First-principles data

r²SCAN predicts that LaCu4Ga [F-43m] has an elastic modulus c11 of 135 GPa, an elastic modulus c12 of 88.4 GPa and an elastic modulus c44 of 40.4 GPa.
SevenNet-0 (machine-learned potential) gives VIrCo [P63/mmc] a formation energy per atom of -0.32 eV/atom.
PET-MAD-S 1.6 (machine-learned potential) gives a neutral Zr vacancy in Hf3ZrC2Te2 [P3m1] (32-atom cell, from the pure elements) an E_f of 3.69 eV.
HSE gives ordered Ag2S0.5Se0.5 [P4mm] a formation energy per atom of -0.16 eV/atom.